Calculated properties

* monoclinic La4Ir2In5 (P2/m, monoclinic): DFT-r2SCAN lightness (L*) 79, CIELAB a* 1, yellowness (b*) 4, C* 5
* hexagonal BaZn5 (P6/mmm, hexagonal): DFT-r2SCAN lightness (L*) 85, CIELAB a* -1, yellowness (b*) -4, C* 4
* cubic Ti4Zn2O (Fd-3m, cubic): DFT-r2SCAN lightness (L*) 78, CIELAB a* -1, yellowness (b*) -1, C* 2
* cubic Ta3Nb (Fm-3m, cubic): DFT-r2SCAN lightness (L*) 70, CIELAB a* 7, yellowness (b*) -5, C* 9
* tetragonal Ta3As (I-4, tetragonal): DFT-r2SCAN lightness (L*) 78, CIELAB a* 1, yellowness (b*) 1, C* 1
* delta′-NbN (P63/mmc): DFT-r2SCAN lightness (L*) 73, CIELAB a* 2, yellowness (b*) -4, C* 4
* monoclinic La2RuZn (P21/m, monoclinic): DFT-r2SCAN lightness (L*) 81, CIELAB a* 1, yellowness (b*) -1, C* 2
* orthorhombic Zr3Ni4Ge2Si2 (Immm, orthorhombic): DFT-r2SCAN lightness (L*) 76, CIELAB a* -2, yellowness (b*) 2, C* 3
* tetragonal SrHf2Pt2 (I4/mmm, tetragonal): DFT-r2SCAN lightness (L*) 69, CIELAB a* 1, yellowness (b*) -3, C* 3
* hexagonal BaSrPd4Sn2 (P-6m2, hexagonal): DFT-r2SCAN lightness (L*) 74, CIELAB a* 4, yellowness (b*) 9, C* 10
* tetragonal Cu2AuInS4 (I-42m, tetragonal): DFT-r2SCAN lightness (L*) 34, CIELAB a* -5, yellowness (b*) -25, C* 26
* Y2Pd2Zn3 (C2/m): DFT-r2SCAN lightness (L*) 82, CIELAB a* 0.00, yellowness (b*) 8, C* 8
* Y3Rh2In3 (P-62m): DFT-r2SCAN lightness (L*) 78, CIELAB a* 3, yellowness (b*) 6, C* 6
* hexagonal Ta2Be3Al (P63/mmc, hexagonal): DFT-r2SCAN lightness (L*) 77, CIELAB a* 2, yellowness (b*) -1, C* 2
* tetragonal Pd2Be (I4/mmm, tetragonal): DFT-r2SCAN lightness (L*) 81, CIELAB a* 0.00, yellowness (b*) 2, C* 2
* monoclinic Ba3Au4Zn2 (C2/m, monoclinic): DFT-r2SCAN lightness (L*) 77, CIELAB a* 1, yellowness (b*) 5, C* 5